{"formula": "GeNb(PO4)3", "sg": "R3c, No. 161", "xc": "DFT (r2SCAN)", "max. electronic part of the linear EO coefficient r [pm/V]": 1.32}
{"formula": "Ba3CaBi2O9", "sg": "Immm, No. 71", "xc": "DFT (r2SCAN)", "ΔE(VB1–VB2) [eV]": 0.02}
{"formula": "BaRu2BGe2", "sg": "P4/mmm", "xc": "PET-OMAD-S (machine-learned potential)", "formation enthalpy [eV atom⁻¹]": -0.44}
{"formula": "Cs3TiF7", "sg": "P4/mbm, No. 127", "xc": "DFT (r2SCAN)", "energy above the convex hull [meV/atom]": 0.0, "cohesive energy (E_coh) [eV atom⁻¹]": 4.60, "theoretical density [g/cm³]": 4.31}
{"formula": "La6Au5Zn", "sg": "Immm, No. 71", "xc": "DFT (r2SCAN)", "⟨V_Bader⟩(La) [Å3]": 23.2, "⟨V_Bader⟩(Au) [Å3]": 31.5, "⟨V_Bader⟩(Zn) [Å3]": 25.4}
{"formula": "Ruddlesden–Popper Ba3Sn2O7", "xc": "G0W0@r2SCAN (with r2SCAN's spin-orbit coupling added)", "calculated minimum direct band gap (G0W0+SOC) [eV]": 4.25, "calculated ΔE_g (direct minus fundamental, SOC-corrected G0W0) [eV]": 0.27}
{"formula": "Sr2BiH", "sg": "P4/nmm", "xc": "r2SCAN+rVV10 shifted to the HSE06 gap", "long-wavelength index of refraction": 2.89, "clamped-ion dielectric permittivity ε(∞)": 8.34, "RI at 589 nm": 3.52, "zero-frequency electronic birefringence Δn(0)": 0.027, "Δn at 589 nm": 0.019, "absorption threshold for vertical transitions at α = 1 μm⁻¹ [eV]": 1.70}
{"formula": "WC-type niobium nitride", "sg": "P-6m2, No. 187", "case": "(10-10)-plane biaxial strain: -3%", "xc": "PET-OMat-S (machine-learned potential)", "E_strained − E_unstrained [meV/atom]": 48.27, "avg. in-plane stress (+ = tension) [GPa]": -24.48}
{"formula": "Ba3Hf2Se7", "sg": "I4/mmm, No. 139", "xc": "r2SCAN+rVV10", "volume per atom [Å^3/atom]": 29.6}
{"formula": "BaInGeF", "sg": "P4/nmm", "case": "holes", "xc": "r2SCAN + spin-orbit coupling", "remark": "The undoped crystal's own electrons and holes change the coefficient by 10 μV/K or more up to 10²⁰ per cm³ at 300 K, up to 10²¹ at 600 K and up to 10²¹ at 900 K, and the second set's often at heavier doping and lower temperature too. Those values, of which some even have their sign reversed, hang on the overlap, and on giving electrons and holes the same relaxation time. r2SCAN can close a real gap. HSE06 gives these bands no gap", "(S²σ/τ)_max at T = 600 K [×10¹⁰ W/(m K² s)]": 8.9, "(S²σ/τ)_max at T = 900 K [×10¹⁰ W/(m K² s)]": 7.8}
{"formula": "KLiInBr3", "sg": "P2_1/m, No. 11", "xc": "r2SCAN+rVV10", "volume per atom [Å^3/atom]": 33.2}
{"formula": "ZnO-SnO2-Al2O3-Ga2O3 glass (32.6 mol% SnO2, 6.7 mol% Al2O3 and 5.6 mol% Ga2O3, balance ZnO)", "xc": "r2SCAN+rVV10", "remark": "a learned potential made the glass", "site-averaged Al Born charge [e]": 2.83, "site-averaged Ga Born charge [e]": 2.90, "site-averaged O Born charge [e]": -2.01, "site-averaged Sn Born charge [e]": 3.90, "site-averaged Zn Born charge [e]": 2.15}
{"formula": "C13H16N2O2S", "sg": "P-1", "xc": "r2SCAN+rVV10", "volume per atom [Å^3/atom]": 9.1}
{"formula": "RbFeO6Cl", "sg": "P312, No. 149", "xc": "DFT-PBEsol", "remark": "doubtful: the gap is so narrow that the bands may be inverted", "directionally averaged hole effective mass (harmonic mean) [m_0]": 1.083}
{"formula": "luzonite-type In0.25Ga0.75P", "sg": "P-43m, No. 215", "xc": "GW (G0W0@r2SCAN)", "calculated direct band gap [eV]": 2.19, "quasi-particle pole strength at the valence band top": 0.77, "quasi-particle pole strength at the conduction band bottom": 0.79, "bandgap calculated with spin–orbit coupling (SOC) [eV]": 2.16, "calculated direct band gap with SOC [eV]": 2.16}
{"formula": "PbZn3TeSeS2", "sg": "Pm, No. 6", "xc": "DFT (r2SCAN)", "volume per atom [Å^3/atom]": 25.2}